1. Ni2As3 in R-3c: DFT (r2SCAN) resistivity times mean free path along worst axis 17.1 ×10⁻¹⁶ Ω m²
2. tetragonal intermetallic TiZn2Ga in P4/mmm: SCAN density of states within about 0.2 eV of the Fermi level 0.343 states/eV per atom, mean Fermi velocity 5.673 10⁵ m/s
3. CaCuAuP in P4/nmm: DFT (r2SCAN) absorption of a small sphere in water (400 to 700 nm) 24 μm²/μm³, absorption of a small sphere in water (700 to 1350 nm) 8.0 μm²/μm³
4. trigonal Mo2WTe2Se2S2 in P3m1: hybrid DFT (HSE06) computed band gap 0.1 eV
5. TlYTe2 in R-3m, (0001) surface, ending in half a plane of Tl over Te, from the bulk band edges: hybrid DFT (HSE06) surface ionization energy 3.4 eV
6. Fm-3m Au(111) on R-3 TiNb3O6(10-11): r2SCAN+rVV10 (remark: this method failed a lab check: work of separation) work of separation 0.856 J/m²
7. monoclinic aluminum telluride (Al2Te3) in Cc, external pressure of 1.5 GPa: DFT (PBEsol) static dielectric constant 12
8. P-3m1 nickel ditelluride (0001) on top of F-43m beryllium sulfide (110): r2SCAN+rVV10 (remark: this method failed a lab check: work of separation) work of separation 0.28 J/m²
9. TeSe in P1: r2SCAN+rVV10 electron density of states mass 0.22 m_e, effective density of conduction states at 300 K 2.6e+18 per cm³, distance to the next conduction band 1.41 eV, hole mass 0.29 m_e, hole density of states mass 1.5 m_e, effective density of valence states at 300 K 4.6e+19 per cm³
10. FeB-type TiSi in Pnma: revPBE+D3 formation energy -0.9 eV per atom [experiment: formation enthalpy -164.6 kJ/mol (298 K)]
11. I4/mmm molybdenum disilicide (110) on top of Pm-3m HoTl(111): r2SCAN+rVV10 work of separation 2.36 J/m², shortest distance across 2.54 Å, contact potential 1.26 eV
12. orthorhombic barium silver gold oxide (Ba4AgAuO6) in Cmcm: DFT (r2SCAN) mean Bader basin volume (Ag) 19.4 Å³, mean Bader basin volume (Ba) 23.8 Å³, mean Bader basin volume (Au) 18.2 Å³, mean Bader basin volume (O) 14.5 Å³
13. GdNi2Sn2 in P4/nmm: DFT (r2SCAN) largest spin moment within a sphere 7.13 μB
14. orthorhombic intermetallic Ir3Zn in Pmmm: DFT (r2SCAN) volume 14 Å³ per atom
15. Zr2CoGa8 in P4/mmm: DFT (r2SCAN) shear modulus 52.4 GPa, Young's modulus 136 GPa, Poisson ratio 0.30, density 7.41 g/cm³, hydrostatic bulk modulus 112 GPa, universal anisotropy index 0.07
16. trigonal Sc2CHF in P3m1: DFT (r2SCAN) mean Bader charge (Sc) 1.84 e, mean Bader charge (C) -2.13 e, mean Bader charge (H) -0.68 e, mean Bader charge (F) -0.87 e
17. orthorhombic ordered Hg0.25Zn0.75Te in Pmn21, Zn-on-Hg antisite defect, growth conditions most conducive to defect formation: r2SCAN+rVV10 with HSE06 band edges formation energy with Fermi level at valence band top (charge 0) 0.05 eV
18. monoclinic magnesium gallium oxide (MgGa4O7) in C2/c, Al atom occupying a Mg lattice site: hybrid DFT (HSE06) transition level above valence band (+1/0) 4.47 eV, transition level below conduction band (+1/0) 0.04 eV
19. tetragonal BeAg2SiTe4 in I-42m: hybrid DFT (HSE06) net magnetic moment 0.0 μB per atom
20. tetragonal intermetallic Ag15AuIn4 in P4/mmm: DFT (r2SCAN) unscreened plasma energy of free electrons 7.61 eV, least unscreened plasma energy over polarisations 7.06 eV, plasmonic quality −ε1/ε2 at 633 nm 2.9, sunlight absorbed by an opaque piece 14 %, daylight through a 10 nm film 40 %, width of hyperbolic range 0.00 eV
21. monoclinic nickel iridium selenide (NiIr2Se4) in C2/m: DFT (LDA) density of states within about 0.2 eV of the Fermi level 0.751 states/eV per atom
22. tetragonal intermetallic BaGa4Al3 in P4/mmm: DFT (PBEsol) lowest optical phonon at the zone centre (negative if imaginary) 38.02 cm⁻¹, resistivity from phonons at 300 K (in the basal plane) 11.64 μΩ cm, resistivity from phonons at 300 K (along c) 60.20 μΩ cm, electron-phonon coupling constant λ 0.431, electrons' mean free path at 300 K 10.36 nm
23. tetragonal scandium iridium zinc boride (Sc2Ir5ZnB2) in P4/mbm: DFT (r2SCAN) states at the Fermi level per eV per atom of its element (Sc 3d) 0.41, states at the Fermi level per eV per atom of its element (Ir 5d) 0.27, states at the Fermi level per eV per atom of its element (Zn 3d) 0.025, states at the Fermi level per eV per atom of its element (B 2p) 0.13
24. CaAl2Te4 in P4/nbm, at 600 K: r2SCAN+rVV10 frequency below which heat is carried in 100 nm grains (50%) 45 cm-1, frequency below which heat is carried in 100 nm grains (90%) 304 cm-1
25. monoclinic intermetallic Zr3CoZn in C2/m: DFT (r2SCAN) states at the Fermi level 1.05 per eV per atom
26. Heusler InCu2Sc: DFT (r2SCAN) wavelength (dip in reflectance) 440 nm, reflectance (dip in reflectance) 32 %
27. tetragonal actinium nickel oxide (Ac2NiO4) in I4/mmm: r2SCAN+U (remark: without LO-TO splitting) highest zone-center phonon frequency 617 cm⁻¹
28. Pm-3m YbPd(111) on R-3c Al2O3(0001): r2SCAN+rVV10 (remark: this method failed a lab check: work of separation) work of separation 2.98 J/m²
29. Ca2LaGa6 in P6/mmm: DFT (r2SCAN) bulk modulus 59 GPa
30. tetragonal lithium iron fluoride (LiFe2F6) in P42/mnm: r2SCAN+U electron density of states mass 39 m_e, effective density of conduction states at 300 K 6.1e+21 per cm³, distance to the next conduction band of its spin 1.62 eV, hole density of states mass 23 m_e, effective density of valence states at 300 K 2.8e+21 per cm³, distance to the next valence band of its spin 2.61 eV
31. tetragonal intermetallic Co3Cu in P4/mmm: mBEEF net magnetic moment 1.4 μB per atom
32. Al0.5Ga0.5Sb/In0.125Al0.125Ga0.75Sb heterostructure on InAs(001): HSE06+SOC electron barrier from the first layer into the second -0.319 eV, hole barrier from the first layer into the second -0.211 eV, computed first layer's gap 1.177 eV, computed second layer's gap 0.647 eV